CsLiHgS2 [Cmme], Hg on Cs's site / r2SCAN+rVV10 with HSE06 band edges / zero phonon line (electron capture at charge +1) 2.14 eV / relaxation energy (electron capture at charge +1) 1.38 eV / mean phonon energy (electron capture at charge +1) 17 meV / lower bound on the Huang Rhys factor (electron capture at charge +1) 79.1 / classical barrier to nonradiative capture (electron capture at charge +1) 0.10 eV / emission peak if radiative (electron capture at charge +1) 0.76 eV
Be2GeSiP4 [I-4], P vacancy / r2SCAN with HSE06 band edges / zero phonon line (hole capture at charge 0) 0.84 eV / relaxation energy (hole capture at charge 0) 0.16 eV / mean phonon energy (hole capture at charge 0) 39 meV / lower bound on the Huang Rhys factor (hole capture at charge 0) 4.0 / classical barrier to nonradiative capture (hole capture at charge 0) 0.76 eV / emission peak if radiative (hole capture at charge 0) 0.69 eV
triclinic C<sub>9</sub>H<sub>10</sub>N<sub>4</sub>S<sub>2</sub> [P-1], O<sub>N</sub> defect, Wyckoff position 2i (0.39, 0.29, 0.87) / r2SCAN+rVV10 with HSE06 band edges (remark: further charges may be stable) / zero phonon line (electron capture at charge +1) 2.18 eV / relaxation energy (electron capture at charge +1) 0.82 eV / mean phonon energy (electron capture at charge +1) 64 meV / classical barrier to nonradiative capture (electron capture at charge +1) 0.57 eV / emission peak if radiative (electron capture at charge +1) 1.36 eV / emission width at 300 K (electron capture at charge +1) 0.59 eV
rhombohedral Cr1 K3 Mn1 O8 [R3m], F<sub>O</sub> defect, 3a (0, 0, 0.87) / r2SCAN with HSE06 band edges (remark: further charges may be stable) / zero phonon line (hole capture at charge 0) 0.99 eV / relaxation energy (hole capture at charge 0) 0.61 eV / mean phonon energy (hole capture at charge 0) 69 meV / lower bound on the Huang Rhys factor (hole capture at charge 0) 8.9 / classical barrier to nonradiative capture (hole capture at charge 0) 0.06 eV
monoclinic C1 F1 N2 Y1 [P2<sub>1</sub>/m], H<sub>i</sub> defect / r2SCAN with HSE06 band edges / zero phonon line (hole capture at charge -1) 2.32 eV / relaxation energy (hole capture at charge -1) 1.60 eV
rhombohedral lanthanum gallate [R-3c], V<sub>Ga</sub> defect / r2SCAN with HSE06 band edges (remark: further charges may be stable) / zero phonon line (electron capture at charge -2) 4.03 eV / relaxation energy (electron capture at charge -2) 1.06 eV / mean phonon energy (electron capture at charge -2) 47 meV / lower bound on the Huang Rhys factor (electron capture at charge -2) 22.6 / classical barrier to nonradiative capture (electron capture at charge -2) 2.08 eV / emission peak if radiative (electron capture at charge -2) 2.97 eV
monoclinic C1 Ho2 N6 Si4 [P2<sub>1</sub>/c], N<sub>Si</sub> defect, site multiplicity 4, Wyckoff letter e, coordinates 0.5 0.52 0.25 / r2SCAN with HSE06 band edges (remark: further charges may be stable) / zero phonon line (hole capture at charge 0) 2.25 eV / relaxation energy (hole capture at charge 0) 0.97 eV / mean phonon energy (hole capture at charge 0) 56 meV / classical barrier to nonradiative capture (hole capture at charge 0) 0.42 eV / emission peak if radiative (hole capture at charge 0) 1.28 eV / emission width at 300 K (hole capture at charge 0) 0.62 eV
germanium, Ni<sub>Ge</sub> defect / r2SCAN with HSE06 band edges (remark: further charges may be stable) / zero phonon line (electron capture at charge 0) 0.50 eV / relaxation energy (electron capture at charge 0) 0.14 eV / mean phonon energy (electron capture at charge 0) 22 meV / lower bound on the Huang Rhys factor (electron capture at charge 0) 6.4 / classical barrier to nonradiative capture (electron capture at charge 0) 0.22 eV / emission peak if radiative (electron capture at charge 0) 0.36 eV
tetragonal tungsten oxide tetrafluoride [I4], N<sub>O</sub> defect / r2SCAN+rVV10 with HSE06 band edges (remark: further charges may be stable) / zero phonon line (electron capture at charge 0) 2.55 eV / relaxation energy (electron capture at charge 0) 1.14 eV / mean phonon energy (electron capture at charge 0) 64 meV / lower bound on the Huang Rhys factor (electron capture at charge 0) 17.8 / classical barrier to nonradiative capture (electron capture at charge 0) 0.44 eV / emission peak if radiative (electron capture at charge 0) 1.41 eV
rhombohedral Ca4 Ni1 O6 [R-3c], Nd<sub>Ca</sub> defect, site multiplicity 18, Wyckoff letter e, coordinates 0.37 0 0.25 / r2SCAN with HSE06 band edges (remark: further charges may be stable) / zero phonon line (hole capture at charge 0) 2.12 eV / relaxation energy (hole capture at charge 0) 0.73 eV / mean phonon energy (hole capture at charge 0) 55 meV / lower bound on the Huang Rhys factor (hole capture at charge 0) 13.1 / classical barrier to nonradiative capture (hole capture at charge 0) 0.67 eV / emission peak if radiative (hole capture at charge 0) 1.39 eV
Ba4Ta2O9 [P63/m], Ti on Ta's site / r2SCAN with HSE06 band edges / zero phonon line (electron capture at charge 0) 4.05 eV / relaxation energy (electron capture at charge 0) 1.30 eV / mean phonon energy (electron capture at charge 0) 46 meV / lower bound on the Huang Rhys factor (electron capture at charge 0) 28.0 / classical barrier to nonradiative capture (electron capture at charge 0) 1.47 eV / emission peak if radiative (electron capture at charge 0) 2.76 eV
rhombohedral Dy1 Rb1 S2 [R-3m], Dy<sub>i</sub> defect / r2SCAN+rVV10 with HSE06 band edges / zero phonon line (hole capture at charge +2) 2.26 eV / relaxation energy (hole capture at charge +2) 0.27 eV / emission peak if radiative (hole capture at charge +2) 1.99 eV / emission width at 300 K (hole capture at charge +2) 0.28 eV
monoclinic As1 Cu1 O4 [C2/m], C<sub>O</sub> defect, Wyckoff position 4i (0.44, 0, 0.14) / r2SCAN+rVV10 with HSE06 band edges (remark: further charges may be stable) / zero phonon line (hole capture at charge +1) 1.15 eV / relaxation energy (hole capture at charge +1) 0.38 eV / mean phonon energy (hole capture at charge +1) 41 meV / lower bound on the Huang Rhys factor (hole capture at charge +1) 9.4 / classical barrier to nonradiative capture (hole capture at charge +1) 0.38 eV / emission peak if radiative (hole capture at charge +1) 0.77 eV
trigonal F1 Rh1 S1 [P3m1], F<sub>S</sub> defect / r2SCAN+rVV10 with HSE06 band edges / zero phonon line (electron capture at charge +1) 1.06 eV / relaxation energy (electron capture at charge +1) 0.25 eV / mean phonon energy (electron capture at charge +1) 41 meV / lower bound on the Huang Rhys factor (electron capture at charge +1) 6.2 / classical barrier to nonradiative capture (electron capture at charge +1) 0.64 eV / emission peak if radiative (electron capture at charge +1) 0.80 eV
BaSiO3 [R-3m], interstitial Ba / r2SCAN with HSE06 band edges (remark: further charges may be stable) / zero phonon line (hole capture at charge 0) 3.18 eV / relaxation energy (hole capture at charge 0) 1.44 eV / mean phonon energy (hole capture at charge 0) 67 meV / emission peak if radiative (hole capture at charge 0) 1.74 eV / emission width at 300 K (hole capture at charge 0) 0.79 eV
monoclinic Hf3 O8 Sn1 [P2], Pm<sub>Hf</sub> defect, Wyckoff position 1c at (0.5, 0.5, 0) / r2SCAN with HSE06 band edges / zero phonon line (electron capture at charge 0) 4.48 eV / relaxation energy (electron capture at charge 0) 1.19 eV / mean phonon energy (electron capture at charge 0) 48 meV / lower bound on the Huang Rhys factor (electron capture at charge 0) 24.6 / classical barrier to nonradiative capture (electron capture at charge 0) 2.29 eV / emission peak if radiative (electron capture at charge 0) 3.30 eV
ZnSb2O6 [P42/mnm], N on O's site, site 4f at 0.31 0.31 0 / r2SCAN with HSE06 band edges / zero phonon line (hole capture at charge -1) 2.47 eV / relaxation energy (hole capture at charge -1) 0.89 eV / mean phonon energy (hole capture at charge -1) 62 meV / lower bound on the Huang Rhys factor (hole capture at charge -1) 14.4 / classical barrier to nonradiative capture (hole capture at charge -1) 0.69 eV / emission peak if radiative (hole capture at charge -1) 1.57 eV
La2Ti2O7 [P21], N on O's site, site 2a at 0.27 0.66 0.59 / r2SCAN with HSE06 band edges / zero phonon line (electron capture at charge 0) 2.78 eV / relaxation energy (electron capture at charge 0) 0.99 eV / mean phonon energy (electron capture at charge 0) 61 meV / lower bound on the Huang Rhys factor (electron capture at charge 0) 16.2 / classical barrier to nonradiative capture (electron capture at charge 0) 0.82 eV / emission peak if radiative (electron capture at charge 0) 1.79 eV
LiTbSe2 [R-3m], Mg on Tb's site / r2SCAN with HSE06 band edges / zero phonon line (electron capture at charge 0) 2.14 eV
monoclinic B2 Mg1 O5 Sr1 [P2<sub>1</sub>/c], La<sub>Sr</sub> defect / r2SCAN with HSE06 band edges / zero phonon line (hole capture at charge -1) 5.16 eV / relaxation energy (hole capture at charge -1) 2.22 eV / mean phonon energy (hole capture at charge -1) 93 meV / lower bound on the Huang Rhys factor (hole capture at charge -1) 23.9 / classical barrier to nonradiative capture (hole capture at charge -1) 0.98 eV / emission peak if radiative (hole capture at charge -1) 2.95 eV
monoclinic Al2 Ca3 P4 [C2/c], Al<sub>i</sub> defect / r2SCAN with HSE06 band edges / zero phonon line (hole capture at charge +2) 1.00 eV / relaxation energy (hole capture at charge +2) 0.25 eV / mean phonon energy (hole capture at charge +2) 34 meV / lower bound on the Huang Rhys factor (hole capture at charge +2) 7.4 / classical barrier to nonradiative capture (hole capture at charge +2) 0.57 eV / emission peak if radiative (hole capture at charge +2) 0.75 eV
theta-aluminum oxide, O<sub>i</sub> defect / DD-RSH-CAM (remark: further charges may be stable) / zero phonon line (hole capture at charge -1) 4.81 eV / relaxation energy (hole capture at charge -1) 3.17 eV / mean phonon energy (hole capture at charge -1) 57 meV / lower bound on the Huang Rhys factor (hole capture at charge -1) 55.6 / classical barrier to nonradiative capture (hole capture at charge -1) 0.21 eV / emission peak if radiative (hole capture at charge -1) 1.64 eV
triclinic B10 O21 Pb6 [P-1], Bi<sub>Pb</sub> defect, Wyckoff position 2i (0.24, 0.26, 0.06) / r2SCAN with HSE06 band edges (remark: further charges may be stable) / zero phonon line (hole capture at charge 0) 3.09 eV / relaxation energy (hole capture at charge 0) 1.51 eV / mean phonon energy (hole capture at charge 0) 54 meV / lower bound on the Huang Rhys factor (hole capture at charge 0) 28.1 / classical barrier to nonradiative capture (hole capture at charge 0) 0.42 eV / emission peak if radiative (hole capture at charge 0) 1.59 eV
BaCa(CO3)2 [P321], K on Ba's site / r2SCAN with HSE06 band edges (remark: further charges may be stable) / zero phonon line (electron capture at charge 0) 4.53 eV / relaxation energy (electron capture at charge 0) 1.12 eV / mean phonon energy (electron capture at charge 0) 71 meV / lower bound on the Huang Rhys factor (electron capture at charge 0) 15.8 / classical barrier to nonradiative capture (electron capture at charge 0) 2.58 eV / emission peak if radiative (electron capture at charge 0) 3.41 eV